When ordered Mg0.2Hg0.8S (I-4m2, #119) is calculated with MACE-MPA-0 (machine-learned potential), the volume of the conventional unit cell is 526.6 Å³ and the number of atoms in the cell is 20. We ran DFT-PBE on ordered Ge0.5Sn0.5O2 (P-4m2, #115) and found that its unit cell volume is 68.13 Å³, its number of atoms in the cell is 6 and its volume per atom is 11.35 Å³. We ran MACE-MPA-0+D3(BJ) (machine-learned potential) on ordered Sn0.5Si0.25Ge0.25O2 (P1, #1) and found that its volume of the unit cell is 179.2 Å³ and its number of atoms in the cell is 12. We ran r2SCAN+U on FrNiP3O9 (R32, #155) and found that its unit-cell volume (hexagonal axes, 42 atoms) is 685.0 Å³. When 2H-AgGaO2 (P63/mmc) is calculated with PBE+D3, the unit cell volume is 98.84 Å³, the number of formula units Z is 2 and the volume per atom is 12.35 Å³. When ordered W0.5Mo0.5S2 (P-6m2, #187) is calculated with GFN1-xTB (tight binding) (remark: doubtful: it relaxed to a cell whose proportions differ from the given one's by over 8%), the volume of the conventional unit cell is 103.8 Å³ and the number of atoms in the cell is 6. When HfNbMo4 (C2/m) is calculated with DFT-r2SCAN, the unit-cell volume (Z = 2) is 201.4 Å³ and the volume per atom is 16.78 Å³. We ran LAK on rock salt uranium(III) nitride and found that its volume of the unit cell is 123.3 Å³ and its number of formula units Z is 4. When cadmium monosulfide (P6_3mc, #186) is calculated with DFT-PBE, the cell volume (Z = 4) is 209.3 Å³. When BaGe7As12 (R-3, #148) is calculated with DFT-r2SCAN, the unit cell volume (hexagonal axes, 60 atoms) is 1473 Å³. When the potassium tantalum niobium oxide K3TaNb2O9 (Cmm2, #35) is calculated with DFT-HSE06, the volume of the unit cell is 385.5 Å³ and the number of formula units Z is 2. When CaMoSbO6 (C2/c) is calculated with r2SCAN+U, the unit cell volume is 479.5 Å³ and the number of formula units Z is 4. We ran r2SCAN+rVV10 on wurtzite-stannite Ag2HgSnSe4 and found that its volume of the unit cell is 441.9 Å³ and its number of atoms in the cell is 16. When the Ti-Zr-Ga compound TiZr2Ga2 (P4/mbm, #127) is calculated with DFT-PBEsol, the volume of the conventional unit cell is 183.9 Å³ and the number of atoms in the cell is 10. We ran DFT-r2SCAN on gallium orthovanadate (Immm, #71) and found that its cell volume V (Z = 4) is 269.8 Å³. When Pb4N2HBr (R-3m, #166) is calculated with DFT-r2SCAN, the unit-cell volume (hexagonal axes, 24 atoms) is 496.7 Å³. When AlSbO3 (R3m) is calculated with DFT-r2SCAN, the volume of the conventional unit cell (hexagonal axes) is 170.1 Å³ and the number of formula units Z is 3. When ordered PbS0.5Se0.5 (P4/mmm, #123) is calculated with DFT-PBE, the unit cell volume is 114.2 Å³, the number of atoms in the cell is 4 and the volume per atom is 28.54 Å³. When the strontium lanthanum yttrium oxide SrLa2Y2O7 (P4_2/mnm, #136) is calculated with DFT-HSE06, the unit cell volume (48 atoms) is 768.5 Å³ and the volume per atom is 16.01 Å³. When HfTi2SiC4 (P3m1, #156) is calculated with DFT-PBEsol, the unit cell volume is 102.4 Å³ and the number of formula units Z is 1. We ran DFT-HSE06 on VSiO3 (R-3, #148) and found that its volume of the unit cell (hexagonal axes) is 271.8 Å³ and its number of formula units Z is 6. We ran CAM-B3LYP+SOC on Cd3ZnS3Se (Pm, #6) and found that its unit-cell volume is 199.3 Å³ and its number of formula units Z is 1. When TeBr2Cl2 (C2/c, #15) is calculated with r2SCAN+rVV10, the cell volume V (Z = 16) is 2519 Å³. When MgO (Fm-3m) is calculated with PBE+D3, the unit cell volume (8 atoms) is 74.88 Å³ and the volume per atom is 9.361 Å³. We ran rev-vdW-DF2 on the strontium carbide Sr3C (Cmme, #67) and found that its volume of the unit cell is 589.9 Å³, its number of atoms in the cell is 16 and its volume per atom is 36.87 Å³. When mercury(II) sulfide (C2/c, #15) is calculated with DFT-r2SCAN, the cell volume is 207.4 Å³, the number of formula units Z is 4 and the volume per atom is 25.93 Å³. We ran DFT-PBEsol on rock salt zirconium(III) nitride (Fm-3m, #225) (remark: doubtful) and found that its cell volume is 94.47 Å³ and its number of atoms in the cell is 8. We ran DFT-r2SCAN on the lead tungsten oxide PbWO3 (Pm-3m, #221) and found that its unit cell volume is 64.04 Å³ and its number of atoms in the cell is 5. We ran DFT-r2SCAN on the niobium titanium vanadium sulfide NbTi2VS8 (P2/m, #10) (remark: doubtful) and found that its volume of the conventional unit cell (12 atoms) is 227.5 Å³. We ran DFT-PBEsol on the Ba-Ag-Al compound BaAgAl2 (C2/m, #12) and found that its unit cell volume (Z = 2) is 207.5 Å³. We ran r2SCAN+SOC on double perovskite LiLa2TaO6 and found that its unit cell volume is 258.5 Å³ and its number of atoms in the cell is 20. When monticellite (CaMgSiO4) (Pnma) is calculated with HSEsol, the unit-cell volume is 333.2 Å³, the number of formula units Z is 4 and the volume per atom is 11.90 Å³.